First-principles data

- GaMg7O16V8 in P-1, #2: HSE06 unit cell volume (Z = 1) 312.0 Å³
- HfSiO4 in I41/amd: B3PW91 unit cell volume (24 atoms) 257.3 Å³
- FeMnNi9Pt in P4mm, #99: PBE unit cell volume (12 atoms) 139.1 Å³, volume per atom 11.59 Å³
- C2Hf3N in P-3m1, #164: HSE06 unit cell volume 73.28 Å³, number of formula units Z 1
- Ga3Hf5 in P6_3/mcm, #193: PET-MAD-S 1.6 (machine-learned potential) unit cell volume 312.8 Å³, number of atoms in the cell 16
- beta-LiPb: r2SCAN unit cell volume (Z = 1) 44.28 Å³
- NiRhZnZr in F-43m, #216: r2SCAN-L unit cell volume 239.6 Å³, number of atoms in the cell 16, volume per atom 14.97 Å³
- O6Pb2SnTi in P4mm, #99: WC unit cell volume 130.8 Å³, number of atoms in the cell 10, volume per atom 13.08 Å³
- Cl3H4NPb in R3, #146: r2SCAN unit cell volume (hexagonal axes) 528.4 Å³, number of formula units Z 3
- CCrNTi in R3m, #160: SevenNet-l3i5 (machine-learned potential) (remark: not the ground state) unit cell volume (hexagonal axes, Z = 3) 113.2 Å³
- Ti3Sn4Ge2F24 in C2: rev-vdW-DF2 unit cell volume (66 atoms) 996.6 Å³
- ScNiAlN in P4/nmm: SevenNet-0 (machine-learned potential) (remark: doubtful: it relaxed to a cell whose proportions differ from the given one's by over 8%) unit cell volume (Z = 2) 105.0 Å³